r2SCAN+rVV10 shifted to the HSE06 gap gives Tl2LaCeS4 in P2/m a refractive index n (λ → ∞) of 2.34, an ε_inf of 5.46, a refractive index at 589 nm of 2.43, a zero-frequency electronic birefringence Δn(0) of 0.002, a birefringence Δn at 589 nm of 0.006 and a lowest photon energy with direct absorption coefficient α_dir ≥ 1 μm⁻¹ of 2.86 eV.